DFT results

BaTi2O5 [Pnma], O vacancy, site 4c at 0.27 0.25 0.72 by r²SCAN with HSE06 band edges (remark: further charges may be stable) → emission FWHM at room temperature for hole capture in charge state +1 0.61 eV
orthorhombic ordered Rb$_{0.75}$K$_{0.25}$I [#65] by PBEsol → wavenumber of the lowest-lying optical phonon at the Brillouin zone centre (negative if imaginary) 24.29 cm-1, ε$_∞$ (isotropic average) 2.888, direction-averaged n(0) 1.700
tetragonal Th$_3$Al$_2$ [#127] by r²SCAN → net spin moment 0.00 Bohr magnetons per atom
Cd3SiO5 [P4/nmm], interstitial Si, in the growth that favours it most by r²SCAN with HSE06 band edges (remark: further charges may be stable) → formation energy in the +1 charge state with the Fermi level at the valence band maximum 2.31 eV, formation energy in the 0 charge state with the Fermi level at the valence band maximum 4.81 eV
NaOsF6 [R-3] by PBEsol (remark: without LO-TO splitting) → ω$_{max}$(Γ) 670 cm-1
tetragonal SrPbCl$_4$ [#141] by r²SCAN+rVV10 → Sr-site V$_{zz}$ 0.068 ×10²¹ V/m², EFG asymmetry parameter η at the Sr site 0.00, magnitude of C$_Q$(Sr) 0.505 MHz, max. NQR freq. (Sr) 0.084 MHz, Pb-site V$_{zz}$ 0.006 ×10²¹ V/m², EFG asymmetry parameter η at the Pb site 0.00
tetragonal ZrPt$_5$P [#123] by r²SCAN → σ$_{abs}$/V for a small spherical nanoparticle in water at λ = 400–700 nm 9.5 μm²/μm³, σ$_{abs}$/V for a small spherical nanoparticle in water at λ = 700–1350 nm 3.3 μm²/μm³
tetragonal ordered CdTe$_{0.5}$Se$_{0.5}$ [#122], Sm replacing Cd, in the growth that favours it most by r²SCAN+rVV10 with HSE06 band edges → midgap formation energy 1.04 eV
monoclinic lithium orthoantimonate [#13], Li on the Sb site by r²SCAN with HSE06 band edges → ZPL (e⁻ capture at q = -1) 2.60 eV, relaxation energy for electron capture in charge state -1 1.86 eV, avg. phonon energy (e⁻ capture at q = -1) 78 meV, lower-bound estimate of the Huang–Rhys parameter S for electron trapping in charge state -1 24.0, classical barrier for nonradiative electron capture in the -1 charge state 0.07 eV
rhombohedral V$_2$WMo$_2$ [#166] by PBEsol+SOC → a-axis resistivity at room temperature 6.3 micro-ohm cm, c-axis resistivity at room temperature 8.8 micro-ohm cm
tetragonal Ti$_2$NiAu [#99], +1.2% biaxial strain in the (100) plane by r²SCAN → wavenumber of the lowest-lying optical phonon at the Brillouin zone centre (negative if imaginary) 120.2 cm-1
tetragonal Sr$_4$SbPO [#107], at 300 K by r²SCAN+rVV10 → lattice contribution to the thermal conductivity 1.7 W/mK, phonon thermal conductivity of the isotopically pure crystal 1.7 W/mK, lattice thermal conductivity at a grain size of 100 nm 1.2 W/mK, lattice thermal diffusivity 1.2 mm²/s, C$_V$ per unit volume 1.37 MJ/(m³ K), heat-capacity-weighted anharmonic phonon linewidth as a percentage of frequency 3.7